Computed values

formula, space group, theory, result
HgS4Zn3, P-43m, PET-OMat-S (machine-learned potential), unit cell volume 173.9 Å³; number of formula units Z 1
As2GaIn2P, I-4m2, PET-MAD-S 1.6 (machine-learned potential), unit cell volume 307.5 Å³; number of formula units Z 2
KNaTl2Te4, I422, r2SCAN+rVV10, unit cell volume (16 atoms) 523.5 Å³
N6Nb5Ta, P-6m2, PET-OMat-S (machine-learned potential), conventional cell volume (12 atoms) 130.8 Å³